crystal  symmetry  system  method  remark  result
alpha-quartz SiO2  -  Mg–Na defect pair (Mg_Si–Na_i)  r2SCAN  the host may rearrange around Mg_Si–Na_i(+1)  (0/+) level relative to the valence band maximum 0.62 eV
C28H26FeN4O18  P-1  -  r²SCAN+rVV10  -  N 2p PDOS at EF (states/eV/N atom) 0.22; H 1s PDOS at EF (states/eV/H atom) 0.001; Fe 3d PDOS at EF (states/eV/Fe atom) 4.76; C 2p PDOS at EF (states/eV/C atom) 0.094; O 2p PDOS at EF (states/eV/O atom) 0.021